DFT results

Formula	Space group	Theory	Result
tetragonal Cs2HgSe2	No. 139	r2SCAN meta-GGA	unit cell volume 482.2 Å³; number of formula units Z 2
trigonal CrMo2N3	No. 164	DFT (PBEsol)	volume of the conventional unit cell (12 atoms) 110.2 Å³; volume per atom 9.185 Å³
trigonal MnFePt	No. 156	DFT-LDA	conventional cell volume 35.11 Å³; number of formula units Z 1
rhombohedral hafnium(I) chloride (HfCl)	No. 166	PBE+D3(BJ)	unit cell volume (hexagonal axes) 256.9 Å³; number of formula units Z 6; volume per atom 21.41 Å³